Calculated properties

Within r²SCAN, with independent particles, LaB3O6 [C2/c] (gap: own, wavelength: 365, pitch: 164, height: 292) is found to have a refractive index n of the film at 365 nm of 1.85 and a k (film, λ = 365 nm) of 0.00.